With DFT-r2SCAN, we obtain for a Pt₅AgSi(100) slab (P4/mmm) (top layer Pt₂Ag, then Pt₃Si) a work function of 4.76 eV.

Calculations on KInMoWO₈ (P3m1) with rMS-RPBEl yield a ΔH_mix relative to KInMo₂O₈ (P-3m1) and KInW₂O₈ (P-3m1) of 0.040 meV per atom.

Calculations on Fe15Pt40As (P1) with DFT-r2SCAN yield a highest magnetic moment on any atom of 3.46 μB, a magnetisation μ_0M of 0.89 T, a magnitude of the spin polarisation P at the Fermi energy of 50 % and an energy of the lowest non-ferromagnetic order relative to the ferromagnetic state of 24 meV per magnetic atom.

With r2SCAN+U+rVV10 shifted to the HSE06 gap, we obtain for K₂NiCl₅ (I4mm) a refractive index n (λ → ∞) of 2.24, an optical dielectric constant of 5.01, a refractive index n (λ = 589 nm) of 1.39, a long-wavelength birefringence of 0.553, a birefringence value (Δn) at λ = 589 nm of 0.104 and an absorption threshold for vertical transitions at α = 1 μm⁻¹ of 1.43 eV.

With DFT-r2SCAN, we obtain for AgVO₃ (P2₁/m) an energy above hull (E_hull) of 7 meV per atom, an energy of cohesion of 5.06 eV per atom and a theoretical density of 4.63 g/cm^3. When AgVO3 (orthorhombic) is measured, the density is 5200 kg/m³.

With r2SCAN+rVV10, we obtain for C₈H₅ClN₄ (P-1) an energy above hull (E_hull) of 319 meV per atom, an energy of cohesion of 5.17 eV per atom and a theoretical density of 1.64 g/cm^3.

With r2SCAN+rVV10, we obtain for K2CdZr(C2O4)4·8H2O (I-4) an electric field gradient (EFG) V_zz at cadmium nuclei of 2.84 ×10²¹ V/m², an EFG asymmetry parameter η at the Cd site of 0.00, an electric field gradient (EFG) V_zz at zirconium nuclei of -0.48 ×10²¹ V/m², an EFG asymmetry parameter η at the Zr site of 0.00, a magnitude of e²qQ/h at the Zr site of 2.05 MHz and a max. NQR freq. (Zr) of 0.616 MHz.

Calculations on LiSr2Ge3 (Fmmm) with HSE06 + SOC yield an intrinsic carrier density at room temperature of 4.8e+20 cm⁻³, an intrinsic carrier density at 600 K of 5.1e+20 cm⁻³ and an intrinsic carrier density at 900 K of 5.6e+20 cm⁻³.

With DFT-r2SCAN, we obtain for a dilute Ir solute in YMg2Cu9 (P63/mmc) (remark: it replaces Cu; with a chemical potential of -0.1 eV for the replaced atom) an enthalpy of dissolution of the solute from its elemental form of -0.68 eV.

Calculations on the monoclinic MoO₂ (10-1)/AlAs (110) interface with r2SCAN+rVV10 (remark: this method failed a lab check: work of separation) yield an ideal work of separation (W_sep) of 1.00 J m-2.

With r2SCAN+U shifted to the HSE06 gap, we obtain for MnInCl₂F (P4/mmm) a calculated onset–gap separation (E_onset − E_gap) of 0.16 eV, an absorption threshold for vertical transitions at α = 10 μm⁻¹ of 4.03 eV, an α at 589 nm (direct transitions only) of 0.00 per μm and an ideal solar cell efficiency η (thickness L = 0.5 μm, direct absorption) of 8.5 %.

With DFT-r2SCAN, we obtain for ScTa/ZrO₂ (remark: a learned potential made the glass; this method failed a lab check: effective work function on HfO₂) a Φ_m,eff of 3.67 eV.

Calculations on FeIr₆Ga (P4/mmm) with DFT-r2SCAN yield a 400–700 nm absorption cross section per volume of a sphere in water in the small-particle limit of 9.4 μm²/μm³ and a 700–1350 nm absorption cross section per volume of a sphere in water in the small-particle limit of 2.7 μm²/μm³.

With r2SCAN + SOC, we obtain for holes in Au3GeP7 (P21/m) (remark: The undoped crystal's own electrons and holes change the coefficient by 10 μV/K or more up to 10²⁰ per cm³ at 300 K, up to 10²¹ at 600 K and up to 10²¹ at 900 K, and the second set's often at heavier doping and lower temperature too. Those values hang on the overlap, and on giving electrons and holes the same relaxation time. r2SCAN can close a real gap. HSE06 gives these bands no gap) an absolute Seebeck coefficient S(T = 900 K) at doping level N = 1e+18 cm⁻³ of 4 μV K⁻¹, an absolute Seebeck coefficient S(T = 900 K) at doping level N = 1e+19 cm⁻³ of 5 μV K⁻¹, an absolute Seebeck coefficient S(T = 900 K) at doping level N = 1e+20 cm⁻³ of 15 μV K⁻¹ and an absolute Seebeck coefficient S(T = 900 K) at doping level N = 1e+21 cm⁻³ of 52 μV K⁻¹.

With DFT-r2SCAN, we obtain for K₂Pd₃US₆ (Fmmm) a K 3p orbital occupancy per atom of 6.0, a centroid of the occupied K 3p PDOS (E_VBM = 0) of -14.33 eV, a Pd 4d orbital occupancy per atom of 8.8, a centroid of the occupied Pd 4d PDOS (E_VBM = 0) of -3.34 eV, a U 6d orbital occupancy per atom of 2.5 and a U 5f orbital occupancy per atom of 2.8.

With DFT-r2SCAN, we obtain for Zr4MnN2 (Cmcm) a closest Zr–N contact distance of 2.26 Å and a closest Zr–Mn contact distance of 2.63 Å.

Calculations on ThZnAsN (R-3m) with DFT-r2SCAN yield an electron DOS effective mass of 0.50 m_0, an effective density of states at the conduction band edge at room temperature of 8.8e+18 cm⁻³, an energy separation between the two lowest conduction bands of 0.40 eV, an effective mass of holes of 0.51 m_0, a density-of-states mass m_d* for holes of 1.2 m_0 and a N_v at room temperature of 3.3e+19 cm⁻³.

Calculations on electrons in LaAlTeO₆ (P-31c) with r2SCAN + SOC yield a peak τ-scaled power factor σS²/τ at room temperature of 3.5 ×10¹⁰ W/(m K² s), a peak τ-scaled power factor σS²/τ at 600 K of 8.6 ×10¹⁰ W/(m K² s) and a peak τ-scaled power factor σS²/τ at 900 K of 13 ×10¹⁰ W/(m K² s).

With r2SCAN+U, we obtain for NiSiO₄ (C2/m) a calculated energy gap of 0.52 eV.

With r2SCAN+rVV10 shifted to the HSE06 gap, we obtain for RbLuNiS3 (P21/m) a calculated onset–gap separation (E_onset − E_gap) of 0.20 eV, an absorption threshold for vertical transitions at α = 10 μm⁻¹ of 1.88 eV and an ideal solar cell efficiency η (thickness L = 0.5 μm, direct absorption) of 22.5 %.

Calculations on Au₃InAl₂ (P4/mmm) with DFT-HSE06 yield a DOS within ~0.2 eV of E_F of 0.319 states/eV per atom.

Calculations on the AgCuS (100)/RbHoS₂ (0001) interface with r2SCAN+rVV10 yield an ideal work of separation (W_sep) of 0.33 J m-2 and a shortest nearest-neighbour distance across the interface of 3.48 Å.

With r2SCAN+rVV10 with HSE06 band edges, we obtain for an oxygen atom occupying a bismuth lattice site (OBi) in La₃Au₃Bi₄ (I-43d) (in the growth that favours it most) a formation energy with the Fermi level at midgap of 3.53 eV.

Calculations on Mg₃Ti₂VN₆ (P-1) with r2SCAN shifted to the HSE06 gap yield a refractive index n (λ → ∞) of 3.29, an optical dielectric constant of 10.8, a refractive index n (λ = 589 nm) of 3.09, a long-wavelength birefringence of 0.986, a birefringence value (Δn) at λ = 589 nm of 0.936 and an absorption threshold for vertical transitions at α = 1 μm⁻¹ of 1.46 eV.